DFT results

Bi2O3–Al2O3–ZnO glass (55.8 mol% Bi2O3, 21.2 mol% Al2O3, 23 mol% ZnO) by r²SCAN+rVV10 (remark: a learned potential made the glass) => high-frequency dielectric constant ε_∞ 4.65, static relative permittivity 22.9
Mg2Cd2ZnTe5 (space group I-4m2) by DFT (r2SCAN) => calculated lowest direct bandgap 1.813 eV
NbS2 (space group R-3m) by r²SCAN+rVV10 => ⟨q_Bader⟩(Nb) 1.83 e, ⟨q_Bader⟩(S) -0.91 e
Cd3Mg2S4Se (space group Imm2), (100)-oriented surface, 8.2 Å film by hybrid DFT (HSE06) => conduction band minimum below the vacuum level 3.67 eV
RbKCaH4 (space group I4mm) by DFT (r2SCAN) => CBM effective mass 0.88 m0
As4In5N (space group Imm2) by r²SCAN+rVV10 => mean atomic volume 25.0 Å³ per atom
Sb5Te4 (space group P-3m1), start: r²SCAN by G0W0 from r²SCAN => G0W0 electron lifetime at 2 eV 6.7 fs, G0W0 electron inelastic mean free path at 2 eV 4.7 nm, inelastic lifetime τ of 2 eV holes in the G0W0 approximation 12.7 fs, inelastic scattering length of holes at 2 eV in the G0W0 approximation 8.3 nm, G0W0 electron inelastic mean free path at 5 eV 2.0 nm
Cd2MgCaSe4 (space group P2/m) by DFT (PBEsol) => minimum optical phonon frequency ω_min at the Γ point (imaginary modes negative) 34.81 cm^-1
HORb (space group Cmc2_1) by DFT (r2SCAN) => maximum phonon wavenumber 3613 cm^-1, frequency of the uppermost LO branch as q → 0 3613 cm^-1, mean vibrational frequency 667 cm^-1, Debye temperature θ_D from the average phonon frequency 1280 K, maximum phonon gap width Δω_max 2587 cm^-1, zero-point vibrational energy (ZPVE) 124.1 meV per atom
Fe4O11Sr4 (space group Cmmm) by r²SCAN+U => conduction-band effective mass along a 0.67 m0, m_e*[001] 2.4 m0, electron effective mass along b 3.2 m0
SiO2–Al2O3–ZrO2 glass (70.2 mol% SiO2, 17 mol% Al2O3, 12.9 mol% ZrO2) by r²SCAN with HSE06's shift (remark: a learned potential made the glass) => calculated Tauc band gap 5.727 eV, refractive index at 633 nm 1.605
AcI6Na2Rb (space group R3) by r²SCAN+rVV10 => average Bader volume of Rb 30.2 Å³, average Bader volume of Na 10.2 Å³, average Bader volume of Ac 27.7 Å³, average Bader volume of I 58.2 Å³